DFT results

Within r²SCAN, ordered CdSe0.5S0.5 in Pna2_1 is found to have a calculated density of 5.16 g/cc, a ΔE vs. competing phases of 2 meV per atom and a cohesive energy of 2.69 eV/atom.
amorphous Sb19As9Te65Se7 was studied in r2SCAN+rVV10 (remark: a learned potential made the glass), where its mass density (ρ) equals 5.68 g/cc.
Within r²SCAN, PmUSn3 in Immm is found to have a calculated density of 8.87 g/cc, a ΔE vs. competing phases of -1 meV per atom and a total DOS at the Fermi energy of 0.66 per eV per atom.
Within r²SCAN, Hf4InN in P2/m is found to have a calculated density of 12.45 g/cc, a ΔE vs. competing phases of 70 meV per atom, a cohesive energy of 6.18 eV/atom and a total DOS at the Fermi energy of 0.42 per eV per atom.
palladium(II) selenide (PdSe) in R-3m was studied in r²SCAN, where its calculated density equals 7.75 g/cc, its ΔE vs. competing phases equals 151 meV per atom, its cohesive energy equals 3.55 eV/atom and its total DOS at the Fermi energy equals 0.54 per eV per atom. In experiments on PdSe (P42/m), the density is 7.8 g/cm³.
Pb2La4I3 in P-3m1 was studied in rev-vdW-DF2, where its calculated density equals 6.57 g/cc, its ΔE vs. competing phases equals 16 meV per atom and its total DOS at the Fermi energy equals 0.32 per eV per atom.
CsIn2Sb2 in Immm was studied in r2SCAN+rVV10, where its calculated density equals 5.50 g/cc, its cohesive energy equals 2.73 eV/atom and its total DOS at the Fermi energy equals 0.147 per eV per atom.
Within r2SCAN+rVV10, Ge0.85Si0.1La0.05O1.975 glass (remark: a learned potential made the glass) is found to have a mass density (ρ) of 3.84 g/cc.